DFT results

Q: What does r2SCAN give for a (11-22)-oriented surface of intermetallic HfZr2Mn8Al (P3m1)?
A: The surface energy is 1.90 J/m2.

Task: estimate the r2SCAN result for a dilute Ga dopant in cobalt nickel silicide Co3NiSi8 (Pm-3m) (remark: it replaces Si).
Answer: heat of solution at saturation 0.46 eV, change of volume 3.3 Å³ per solute atom and strongest binding with a neighbouring vacancy 0.40 eV